Calculated properties

tetragonal AlAuV2 (I4/mmm, tetragonal)
functional: r2SCAN meta-GGA
mean Bader charge (V): 0.69 e
mean Bader charge (Au): -2.35 e
mean Bader charge (Al): 0.96 e

monoclinic Mn5LiCl12 (C2/m, monoclinic)
functional: r²SCAN+U+rVV10
mean Bader charge (Li): 0.91 e
mean Bader charge (Mn): 1.48 e
mean Bader charge (Cl): -0.69 e